Computed values

When tetragonal Y2Pd4ZnSn3 [P-4m2] is calculated with r2SCAN, the total DOS at the Fermi energy calculated with SOC is 0.51 per eV per atom.
We ran r2SCAN on orthorhombic Ca2Pt3Sn5 [Pnma] and found that its total DOS at the Fermi energy calculated with SOC is 0.27 per eV per atom.
When hexagonal BaCaAu2 [P63/mmc] is calculated with r2SCAN, the total DOS at the Fermi energy calculated with SOC is 0.45 per eV per atom.
When hexagonal SrHgPb [P63mc] is calculated with r2SCAN, the total DOS at the Fermi energy calculated with SOC is 0.16 per eV per atom.
When monoclinic Ca2Pt2In3 [C2/m] is calculated with r2SCAN, the total DOS at the Fermi energy calculated with SOC is 0.34 per eV per atom.
When monoclinic Cr2SbS2 [P21/m] is calculated with r2SCAN, the total DOS at the Fermi energy calculated with SOC is 0.29 per eV per atom.
When orthorhombic Ca2Co2RhIr2B4 [Fmmm] is calculated with r2SCAN, the total DOS at the Fermi energy calculated with SOC is 0.41 per eV per atom and the E_coh with spin-orbit coupling is 5.64 eV per atom.
When tetragonal Pd6BiTe [P4/mmm] is calculated with r2SCAN, the total DOS at the Fermi energy calculated with SOC is 0.86 per eV per atom.